Sr4P3N (Cm) | PET-OMAD-S (machine-learned potential) | Debye temperature (elastic): 218.7 K
W2SiN (P2) | DFT-r2SCAN | Debye temperature (elastic): 379.7 K
ZnBe2CdS4 (P3m1) | DFT-PBEsol | Debye temperature (elastic): 387.9 K
CuNO3 (R-3c) | DFT-PBEsol | Debye temperature (elastic): 370.5 K
Zn4Mg2S5Se (P3m1) | DFT-PBEsol | Debye temperature (elastic): 323.8 K
Be4HgSTe4 (R3m) | DFT-PBEsol | Debye temperature (elastic): 266.3 K
NiNb2As (P21/m) | DFT-PBEsol | Debye temperature (elastic): 442.8 K
Al8P7As (Fmm2) | MACE-MPA-0+D3(BJ) (machine-learned potential) | Debye temperature (elastic): 498.1 K
MgRb2GeO4 (I-4) | DFT-PBEsol | Debye temperature (elastic): 314.6 K
V2RhCo (P4/mmm) | DFT-PBEsol | Debye temperature (elastic): 453.2 K
Sr3Al2Sn4 (C2/m) | DFT-r2SCAN | Debye temperature (elastic): 237.8 K
YPd2Zn (R-3m) | PET-OMAD-S (machine-learned potential) | Debye temperature (elastic): 258.9 K